| compound | space group | functional | result |
|---|---|---|---|
| Hf1 N2 Nb1 | P-6m2, No. 187 | r²SCAN | unit-cell volume 44.44 Å³; number of formula units Z 1 |
| La1 Pd2 Si1 | Pnma, No. 62 | r²SCAN | unit-cell volume (16 atoms) 307.2 Å³ |
| Hf1 Te6 Ti1 V1 | P3m1, No. 156 | rev-vdW-DF2 | unit-cell volume 243.1 Å³; number of formula units Z 1 |
| half-Heusler ScNiSb | F-43m, No. 216 | r²SCAN | cell volume 224.4 Å³; number of formula units Z 4 |
| As4 Fe9 Pr1 | I4/mcm, No. 140 | PBE | cell volume V 782.9 Å³; number of formula units Z 4 |
| TaWS4 | Pm | r2SCAN+rVV10 | unit-cell volume 112.1 Å³; number of atoms in the cell 6; volume per atom 18.68 Å³ |
| Ga1 Ir5 Mo1 Rh1 | Pmmm, No. 47 | PBEsol | unit-cell volume (Z = 1) 112.4 Å³; volume per atom 14.05 Å³ |
| O8 Si2 Sn1 Ti1 | P-4m2, No. 115 | rigid-ion Morse (force field) | unit cell volume 254.9 Å³; number of formula units Z 1; volume per atom 21.24 Å³ |